DFT-r2SCAN run on CaTi2O5 (Pmmn) finished: lattice thermal conductivity along a at 300 K by the Boltzmann equation in r2SCAN = 8.70 W/(m K), lattice thermal conductivity along b at 300 K by the Boltzmann equation in r2SCAN = 4.92 W/(m K), lattice thermal conductivity along c at 300 K by the Boltzmann equation in r2SCAN = 4.40 W/(m K), free path beyond which half of the heat is carried at 300 K by the Boltzmann equation in r2SCAN = 11.5 nm, mean lattice thermal conductivity with one isotope of each element at 300 K by the Boltzmann equation in r2SCAN = 6.05 W/(m K), share of the heat-carrying phonons' scattering that is by four-phonon collisions at 300 K by the Boltzmann equation in r2SCAN = 6.9 %
DFT-r2SCAN run on stannite Cu2ZnGeS4 (I-42m) finished: lattice thermal conductivity along a at 300 K by the Boltzmann equation in r2SCAN = 9.66 W/(m K), lattice thermal conductivity along b at 300 K by the Boltzmann equation in r2SCAN = 9.66 W/(m K), lattice thermal conductivity along c at 300 K by the Boltzmann equation in r2SCAN = 8.29 W/(m K), free path beyond which half of the heat is carried at 300 K by the Boltzmann equation in r2SCAN = 162.9 nm, mean lattice thermal conductivity with one isotope of each element at 300 K by the Boltzmann equation in r2SCAN = 9.31 W/(m K), share of the heat-carrying phonons' scattering that is by four-phonon collisions at 300 K by the Boltzmann equation in r2SCAN = 15.0 %
DFT-r2SCAN run on ZnCN2 (I-42d) finished: lattice thermal conductivity along a at 300 K by the Boltzmann equation in r2SCAN = 5.95 W/(m K), lattice thermal conductivity along b at 300 K by the Boltzmann equation in r2SCAN = 5.95 W/(m K), lattice thermal conductivity along c at 300 K by the Boltzmann equation in r2SCAN = 7.11 W/(m K), free path beyond which half of the heat is carried at 300 K by the Boltzmann equation in r2SCAN = 46.1 nm, mean lattice thermal conductivity with one isotope of each element at 300 K by the Boltzmann equation in r2SCAN = 6.42 W/(m K), share of the heat-carrying phonons' scattering that is by four-phonon collisions at 300 K by the Boltzmann equation in r2SCAN = 31.4 %
DFT-r2SCAN run on CuBe2GaS4 (I-42m) finished: lattice thermal conductivity along a at 300 K by the Boltzmann equation in r2SCAN = 21.30 W/(m K), lattice thermal conductivity along b at 300 K by the Boltzmann equation in r2SCAN = 21.30 W/(m K), lattice thermal conductivity along c at 300 K by the Boltzmann equation in r2SCAN = 17.55 W/(m K), free path beyond which half of the heat is carried at 300 K by the Boltzmann equation in r2SCAN = 176.7 nm, mean lattice thermal conductivity with one isotope of each element at 300 K by the Boltzmann equation in r2SCAN = 20.49 W/(m K), share of the heat-carrying phonons' scattering that is by four-phonon collisions in r2SCAN at 300 K = 10.3 %
DFT-r2SCAN run on Lu4Zr3O12 (P-1) finished: lattice thermal conductivity along a at 300 K by the Boltzmann equation in r2SCAN = 4.68 W/(m K), lattice thermal conductivity along b at 300 K by the Boltzmann equation in r2SCAN = 5.43 W/(m K), lattice thermal conductivity along c at 300 K by the Boltzmann equation in r2SCAN = 4.35 W/(m K), free path beyond which half of the heat is carried at 300 K by the Boltzmann equation in r2SCAN = 53.6 nm, mean lattice thermal conductivity with one isotope of each element at 300 K by the Boltzmann equation in r2SCAN = 4.92 W/(m K), share of the heat-carrying phonons' scattering that is by four-phonon collisions at 300 K by the Boltzmann equation in r2SCAN = 8.0 %
DFT-r2SCAN run on LiVF4 (P21/c) (remark: without scattering by spins) finished: lattice thermal conductivity along a at 300 K by the Boltzmann equation in r2SCAN = 2.82 W/(m K), lattice thermal conductivity along b at 300 K by the Boltzmann equation in r2SCAN = 4.14 W/(m K), lattice thermal conductivity along c at 300 K by the Boltzmann equation in r2SCAN = 5.33 W/(m K), mean lattice thermal conductivity with one isotope of each element at 300 K by the Boltzmann equation in r2SCAN = 4.06 W/(m K), lattice thermal conductivity in its best direction at 300 K by the Boltzmann equation in r2SCAN = 5.39 W/(m K)
DFT-r2SCAN run on NaCl-type BaS finished: lattice thermal conductivity along a at 300 K by the Boltzmann equation in r2SCAN = 7.59 W/(m K), lattice thermal conductivity along b at 300 K by the Boltzmann equation in r2SCAN = 7.59 W/(m K), lattice thermal conductivity along c at 300 K by the Boltzmann equation in r2SCAN = 7.59 W/(m K), free path beyond which half of the heat is carried at 300 K by the Boltzmann equation in r2SCAN = 177.1 nm, mean lattice thermal conductivity with one isotope of each element at 300 K by the Boltzmann equation in r2SCAN = 7.62 W/(m K), share of the heat-carrying phonons' scattering that is by four-phonon collisions at 300 K by the Boltzmann equation in r2SCAN = 13.1 %
r2SCAN+rVV10 run on Al₂S₃ (R-3c) finished: lattice thermal conductivity along a at 300 K by the Boltzmann equation in r2SCAN = 9.95 W/(m K), lattice thermal conductivity along b at 300 K by the Boltzmann equation in r2SCAN = 9.95 W/(m K), lattice thermal conductivity along c at 300 K by the Boltzmann equation in r2SCAN = 13.67 W/(m K), free path beyond which half of the heat is carried at 300 K by the Boltzmann equation in r2SCAN = 25.6 nm, mean lattice thermal conductivity with one isotope of each element at 300 K by the Boltzmann equation in r2SCAN = 11.28 W/(m K), share of the heat-carrying phonons' scattering that is by four-phonon collisions at 300 K by the Boltzmann equation in r2SCAN = 5.0 %